Computed values

compound	space group	functional	remark	result
NaLiAu2F8	C2/m, monoclinic	DFT (PBEsol)	-	unit cell volume 346.8 Å³; number of formula units Z 2
NiAs-type RhBi	P63/mmc, hexagonal	DFT (r2SCAN)	-	unit cell volume 84.20 Å³; number of formula units Z 2
Ba2SrHf3O9	Cmmm	DFT (PBEsol)	-	unit cell volume 422.5 Å³; number of atoms in the cell 30
GaSbO4	P2/c, monoclinic	DFT (PBEsol)	-	unit cell volume (Z = 2) 128.0 Å³; volume per atom 10.67 Å³
ordered Ge0.25Si0.75	P-4m2, tetragonal	DFT (PBE)	-	unit cell volume 84.80 Å³; number of atoms in the cell 4
Ti3SnO4	Imm2	GFN1-xTB (tight binding)	doubtful: it relaxed to a cell whose proportions differ from the given one's by over 8%	unit cell volume 153.7 Å³; number of formula units Z 2
Al3BP3Sb	Amm2, orthorhombic	MACE-MPA-0 (machine-learned potential)	-	unit cell volume (Z = 2) 324.9 Å³
InGa3Al4N2Sb6	Cm, monoclinic	DFT (r2SCAN)	-	unit cell volume 840.8 Å³; number of formula units Z 2
Ni2AuCuIn2	P-6m2, hexagonal	DFT (PBEsol)	-	unit cell volume 91.90 Å³; number of formula units Z 1; volume per atom 15.32 Å³
C4H12Cl2FeO4	P21/c, monoclinic	r²SCAN+rVV10	-	unit cell volume (46 atoms) 437.5 Å³
CaY3Mg8	P3m1, trigonal	DFT (r2SCAN)	-	unit cell volume (12 atoms) 318.5 Å³; volume per atom 26.54 Å³
InB5N3P3	P3m1, trigonal	r²SCAN+D3(BJ)	-	unit cell volume 120.9 Å³; number of atoms in the cell 12
NaGaTe2	I-42d, tetragonal	r²SCAN+rVV10	-	unit cell volume (16 atoms) 526.1 Å³
FeNi9Li2	P4/mmm	DFT (r2SCAN)	-	unit cell volume 127.9 Å³; number of formula units Z 1
HfV5CN5	P3m1, trigonal	RPBE	-	unit cell volume 115.1 Å³; number of formula units Z 1
Y3Ag2Al	P4/mmm, tetragonal	WC	-	unit cell volume 137.8 Å³; number of atoms in the cell 6
Ta9S	Amm2, orthorhombic	r²SCAN+D4	-	unit cell volume (20 atoms) 349.8 Å³; volume per atom 17.49 Å³
YBiIn2O6	P21/m, monoclinic	r²SCAN+rVV10	-	unit cell volume 263.8 Å³; number of atoms in the cell 20
MnIr2	P-3m1, trigonal	DFT (r2SCAN)	-	unit cell volume (3 atoms) 41.67 Å³
RbNp2F11	Ibam, orthorhombic	DFT (r2SCAN)	-	unit cell volume (Z = 4) 1174 Å³
spinel CdAl2O4	-	rev-vdW-DF2	-	unit cell volume (Z = 8) 604.1 Å³
Sr4Sb4I3	I4/mmm, tetragonal	optB86b-vdW	-	unit cell volume 757.5 Å³; number of atoms in the cell 22
SrBi2ZrO6	R-3, rhombohedral	optB88-vdW	-	unit cell volume (hexagonal axes) 492.3 Å³; number of formula units Z 3
ZrTiGe2Si2	C2	DFT (r2SCAN)	-	unit cell volume 194.3 Å³; number of atoms in the cell 12; volume per atom 16.19 Å³